Simulation summary

formula & space group & case & functional & remark & result \\
\hline
Zn5BeS5Se & P3m1, No. 156 & - & PET-OMAD-S (machine-learned potential) & - & volume 19 Å³/atom \\
GaIn3Ba & Cmcm, No. 63 & - & r2SCAN & - & interband ε2 (3 eV) 14; interband ε2 (5 eV) 4.2 \\
HgNa2K2Sb2 & R-3m, No. 166 & - & r²SCAN+rVV10 & - & field gradient Vzz (K) 0.82 ×10²¹ V/m²; field gradient's asymmetry (K) 0.00; quadrupole coupling size (K) 1.20 MHz; highest NQR line (K) 0.598 MHz; field gradient Vzz (Na) 1.32 ×10²¹ V/m²; field gradient's asymmetry (Na) 0.00 \\
URh2Rb2S6 & C2/m, No. 12 & - & r2SCAN & - & hole mass (along b) 11 m_e; hole mass (along a) 27 m_e \\
barium tartrate (C4H4BaO6) & P212121, No. 19 & - & r²SCAN+rVV10 & - & shear modulus 20.9 GPa; Young's modulus 54.1 GPa; Poisson ratio 0.30; density 3.12 g/cm³; hydrostatic bulk modulus 41.9 GPa; universal anisotropy index 1.1 \\
PtTb2Ge3 (20-21) surface & P6/mmm, No. 191 & - & r2SCAN & - & surface energy 0.9 J/m2 \\
SnGaZn2Au4La2 & C222, No. 21 & - & optB88-vdW & - & density of states within about 0.4 eV of the Fermi level 0.581 states/eV per atom; energy of mixing from LaAu2ZnGa and LaAu2ZnSn in the I-4m2 structure 1.306 meV/atom \\
C14H12F2N2O3 & P-1, No. 2 & - & r²SCAN+rVV10 & - & volume 10 Å³/atom \\
amorphous IZO (Zn:In = 67:33) & - & - & r²SCAN+rVV10 & a learned potential made the glass & mean Born charge (In) 3.17 e; mean Born charge (O) -2.11 e; mean Born charge (Zn) 2.11 e \\
Hf3Gd4O12 & P-1, No. 2 & 300 K & r2SCAN & - & median free path (heat carriers) 73 nm; median speed (heat carriers) 2.8 km/s; median lifetime (heat carriers) 19 ps \\
BaRhRuO6 & P312 & at 300 K & r2SCAN & - & median speed (heat carriers along the worst direction) 1.6 km/s; median lifetime (heat carriers along the worst direction) 11 ps \\
BaSrMgZnN & Pmmm & 3 + 3 superlattice & PET-MAD-S 1.6 (machine-learned potential) & - & volume 26 Å³/atom \\